Within SCAN+rVV10, BiAsS$_{4}$ (I$\bar{4}$, no. 82) (remark: doubtful: it relaxed to a cell whose proportions differ from the given one's by over 8%) is found to have a unit-cell volume of 315.2 Å³ and a number of atoms in the cell of 12.
LaIBr (P2$_{1}$/m, no. 11) was studied in r2SCAN+D3(BJ), where its unit-cell volume (6 atoms) equals 221.7 Å³.
Within PET-OMat-S (machine-learned potential), BaSrHf2Au4Bi4 (R3m) is found to have a unit-cell volume (hexagonal axes, 36 atoms) of 1071 Å³.
BiSbS (P3m1, no. 156) was studied in DFT (r2SCAN), where its unit-cell volume (9 atoms) equals 268.7 Å³.
HfSi$_{6}$ (Immm, no. 71) was studied in DFT (r2SCAN), where its unit-cell volume (Z = 2) equals 226.7 Å³.
CsNa$_{2}$Bi (Fm$\bar{3}$m, no. 225) was studied in DFT (r2SCAN), where its unit-cell volume equals 552.6 Å³, its number of atoms in the cell equals 16 and its volume per atom equals 34.54 Å³.
perovskite NaFeF$_{3}$ was studied in hybrid DFT (HSE06), where its unit-cell volume (Z = 4) equals 247.1 Å³.
La2NiAlO6 (P21/c) was studied in r2SCAN+U, where its unit-cell volume equals 223.2 Å³ and its number of formula units Z equals 2.
VSi (Pnma, no. 62) was studied in DFT (r2SCAN), where its unit-cell volume equals 105.9 Å³, its number of atoms in the cell equals 8 and its volume per atom equals 13.24 Å³.
Ga$_{5}$AsSb$_{4}$ (Cm, no. 8) was studied in PET-OMAD-S (machine-learned potential), where its unit-cell volume equals 545.1 Å³, its number of atoms in the cell equals 20 and its volume per atom equals 27.25 Å³.
Within rev-vdW-DF2, SnGe2S3 (P21/m) is found to have a unit-cell volume of 274.5 Å³ and a number of atoms in the cell of 12.
Within DFT (r2SCAN), BaAlGe (P-6m2) is found to have a unit-cell volume (Z = 1) of 85.41 Å³.